At the DFT-PBE level, Al3SbPAs (#156) shows a cell volume (6 atoms) of 148.1 Å³.
According to PET-OMat-S (machine-learned potential), V2TaHf3 (#99) has a conventional cell volume of 112.5 Å³ and a number of formula units Z of 1.
At the DFT-r2SCAN level, HfAuAgTl2Te4 (#49) shows a conventional cell volume (Z = 2) of 595.8 Å³ and a volume per atom of 33.10 Å³.
According to PET-OMat-S (machine-learned potential), W2Co3Pt4 (C2/m) has a unit-cell volume of 251.7 Å³, a number of atoms in the cell of 18 and a volume per atom of 13.98 Å³.
According to PET-OMat-S (machine-learned potential), Rh2FeSe4 (#2) has a cell volume (7 atoms) of 131.3 Å³ and a volume per atom of 18.75 Å³.
At the mBEEF level, antiperovskite ZnMn3N shows a volume of the unit cell (Z = 1) of 61.54 Å³ and a volume per atom of 12.31 Å³.
According to DFT-PBEsol, YN (#187) has a volume of the unit cell of 28.75 Å³ and a number of formula units Z of 1.
According to MACE-MPA-0 (machine-learned potential), beta-Ga2O3 has a unit-cell volume of 218.6 Å³, a number of atoms in the cell of 20 and a volume per atom of 10.93 Å³.
According to PET-OMat-S (machine-learned potential), Ni4Pt (#87) has a cell volume V of 118.4 Å³ and a number of formula units Z of 2.
At the rVV10 level, ordered Al0.5In0.5As (#164) shows a unit-cell volume (8 atoms) of 211.2 Å³.
According to DFT (LDA), Co3Ni2Si10 (C2/m) has a cell volume V (30 atoms) of 372.6 Å³.
At the optB88-vdW level, CuRuMg2 (#123) shows a conventional cell volume (4 atoms) of 61.90 Å³ and a volume per atom of 15.47 Å³.
According to DFT-r2SCAN, rutile WO2 (#136) has a unit cell volume (Z = 2) of 66.00 Å³ and a volume per atom of 11.00 Å³.
At the DFT-r2SCAN level, Sn24BePb7Te32 (#160) shows a cell volume V (hexagonal axes, Z = 3) of 6432 Å³ and a volume per atom of 33.50 Å³.
According to MACE-MPA-0 (machine-learned potential), Ba2SnSiS6 (C2) has a cell volume V of 564.9 Å³ and a number of atoms in the cell of 20.
At the SevenNet-l3i5 (machine-learned potential) level, Zr2S3O (Pmc21) shows a unit-cell volume (Z = 2) of 193.2 Å³.